{"formula": "monoclinic SrSeO₄", "sg": "P2₁/c", "xc": "HSEsol", "volume of the unit cell [Å³]": 340.8, "number of atoms in the cell": 24}
{"formula": "rhombohedral Au₃AgSn₄", "sg": "R3", "xc": "DFT-PBE", "unit cell volume (hexagonal axes, Z = 3) [Å³]": 549.7}
{"formula": "monoclinic Sc₃AlO₆", "sg": "Cm", "xc": "MACE-MPA-0 (machine-learned potential)", "unit cell volume [Å³]": 230.5, "number of atoms in the cell": 20}
{"formula": "baghdadite (Ca₃ZrSi₂O₉)", "xc": "PBE+D3", "volume of the conventional unit cell [Å³]": 784.2, "number of formula units Z": 4}
{"formula": "cubic PtSi", "sg": "P2₁3", "xc": "WC", "unit cell volume (Z = 4) [Å³]": 119.1}
{"formula": "hexagonal LuZrCu₂Ga₂", "sg": "P6̄m2", "xc": "PET-MAD-S 1.6 (machine-learned potential)", "unit cell volume [Å³]": 103.3, "number of formula units Z": 1}
{"formula": "chalcopyrite Ga₂AsSb", "xc": "DFT-r2SCAN", "volume of the unit cell (16 atoms) [Å³]": 410.2}
{"formula": "PdCrSbO6", "sg": "P42nm", "xc": "DFT-r2SCAN", "unit-cell volume [Å³]": 192.8, "number of formula units Z": 2}
{"formula": "hexagonal SrCaAs₂", "sg": "P6̄m2", "xc": "DFT (LDA)", "unit cell volume [Å³]": 107.1, "number of formula units Z": 1}
{"formula": "SbZn3", "sg": "Pm-3m", "xc": "DFT (LDA)", "conventional cell volume [Å³]": 67.74, "number of formula units Z": 1}
{"formula": "hexagonal ZnS", "sg": "P6₃/mmc", "xc": "MACE-MPA-0 (machine-learned potential)", "remark": "doubtful: it relaxed to a cell whose proportions differ from the given one's by over 8%", "cell volume [Å³]": 317.2, "number of atoms in the cell": 12}
{"formula": "Cu6ZnGe", "sg": "P-6m2", "xc": "PET-OMAD-S (machine-learned potential)", "volume of the conventional unit cell [Å³]": 95.82, "number of atoms in the cell": 8}
{"formula": "trigonal Sn₃SSe₂Te₃", "sg": "P3m1", "xc": "rVV10", "volume of the unit cell (9 atoms) [Å³]": 258.0}
{"formula": "monoclinic HfTaNbSi₆", "sg": "P2", "xc": "BEEF-vdW", "cell volume (Z = 1) [Å³]": 135.7}
{"formula": "K3SbSe4", "sg": "I-43m", "xc": "r2SCAN+rVV10", "cell volume V (Z = 2) [Å³]": 497.4, "volume per atom [Å³]": 31.09}
{"formula": "Li2ZnSb", "sg": "F-43m", "xc": "DFT-r2SCAN", "volume of the conventional unit cell (Z = 4) [Å³]": 300.3}